Calculated properties

SevenNet-l3i5+D3(BJ) (machine-learned potential) predicts that orthorhombic H5AsCl2 (space group Imm2) has a unit cell volume of 303.0 Å³, a number of formula units Z of 2 and a volume per atom of 18.94 Å³.
r2SCAN+rVV10 predicts that orthorhombic GeSbTe (space group Pnna) has a unit cell volume (Z = 8) of 777.8 Å³ and a volume per atom of 32.41 Å³.
r2SCAN gives RbFeVSe3 (space group P21/m) a unit cell volume (Z = 2) of 297.8 Å³.
r2SCAN+U gives hollandite-type MnO2 a unit cell volume (Z = 8) of 270.2 Å³.
MACE-MPA-0 (machine-learned potential) predicts that cubic Al2NiRh (space group Fm-3m) has a unit cell volume of 207.4 Å³, a number of atoms in the cell of 16 and a volume per atom of 12.96 Å³.
LDA predicts that rhombohedral Bi (space group R-3m) has a unit cell volume (hexagonal axes) of 203.2 Å³ and a number of atoms in the cell of 6.
r2SCAN gives trigonal Cd2SrP2 (space group P-3m1) a unit cell volume (Z = 1) of 120.1 Å³.
r2SCAN gives PbSnTe2 (space group R-3m) a unit cell volume (hexagonal axes, Z = 6) of 806.3 Å³.
r2SCAN+rVV10 predicts that monoclinic PaAcSr2As4 (space group P2/m) has a unit cell volume of 238.3 Å³, a number of formula units Z of 1 and a volume per atom of 29.79 Å³.
PET-MAD-S 1.6 (machine-learned potential) predicts that monoclinic Sn2STe (space group Cm) has a unit cell volume of 234.3 Å³ and a number of formula units Z of 2.
r2SCAN predicts that trigonal Zn4S2SeTe (space group P3m1) has a unit cell volume (16 atoms) of 360.1 Å³.
MS-B86bl predicts that C15b Laves phase Cu4SnMg has a unit cell volume (Z = 4) of 342.5 Å³.
PBEsol+D3(BJ) predicts that alpha-quartz GeO2 (space group P3_221) has a unit cell volume (Z = 3) of 118.2 Å³.
r2SCAN gives monoclinic LaAcK2Se4 (space group P2/m) a unit cell volume (Z = 1) of 268.6 Å³ and a volume per atom of 33.58 Å³.
vdW-DF-cx gives monoclinic AlYCl6 (space group C2) a unit cell volume of 419.2 Å³, a number of formula units Z of 2 and a volume per atom of 26.20 Å³.
r2SCAN gives monoclinic ZrAu2PtO5 (space group Pm) a unit cell volume (72 atoms) of 1028 Å³.
PBEsol predicts that trigonal Zn3CdO4 (space group P3m1) has a unit cell volume (8 atoms) of 102.8 Å³ and a volume per atom of 12.85 Å³.
r2SCAN+rVV10 gives BiMoO4 (space group Pnna) a unit cell volume (Z = 4) of 319.4 Å³.
r2SCAN+U gives triclinic FeLiBO3 (space group P1) a unit cell volume of 176.0 Å³ and a number of formula units Z of 3.
GFN1-xTB (tight binding) gives trigonal Mo2WS4Se2 (space group P3m1) (remark: doubtful: it relaxed to a cell whose proportions differ from the given one's by over 8%) a unit cell volume of 167.2 Å³ and a number of formula units Z of 1.
PBEsol gives trigonal Nb2CN (space group P3m1) a unit cell volume (Z = 1) of 53.35 Å³.
r2SCAN gives CaGa2O4 (space group Pbcm) a unit cell volume (Z = 4) of 329.3 Å³ and a volume per atom of 11.76 Å³.
r2SCAN+U gives trigonal MoMnNaF6 (space group P-31c) a unit cell volume of 249.1 Å³, a number of formula units Z of 2 and a volume per atom of 13.84 Å³.
r2SCAN+rVV10 gives tetragonal Mn2RbSbS (space group I4mm) a unit cell volume (Z = 2) of 256.0 Å³.
r2SCAN+U+rVV10 gives monoclinic Fe2TlK3Cl9 (space group Cm) a unit cell volume (Z = 2) of 809.4 Å³.
SevenNet-l3i5 (machine-learned potential) predicts that anti-CdI2-type Ti2O has a unit cell volume (3 atoms) of 36.99 Å³ and a volume per atom of 12.33 Å³.
r2SCAN gives NiAs-type IrSn (space group P63/mmc) a unit cell volume of 77.64 Å³, a number of formula units Z of 2 and a volume per atom of 19.41 Å³.
PBE predicts that monoclinic NbTaS5 (space group Cm) has a unit cell volume (Z = 2) of 405.1 Å³ and a volume per atom of 28.93 Å³.
MACE-MPA-0 (machine-learned potential) predicts that tetragonal NiMnBa2O6 (space group P4/mmm) has a unit cell volume of 130.8 Å³ and a number of atoms in the cell of 10.
HSE06 gives orthorhombic SnZnHg2Rb2Sb4 (space group P2_12_12) a unit cell volume of 753.4 Å³ and a number of atoms in the cell of 20.
r2SCAN+U gives orthorhombic CrMnBr6 (space group Fdd2) a unit cell volume of 1826 Å³ and a number of formula units Z of 8.
PBEsol predicts that rhombohedral CuSr2Ge (space group R3m) has a unit cell volume (hexagonal axes) of 379.6 Å³ and a number of formula units Z of 3.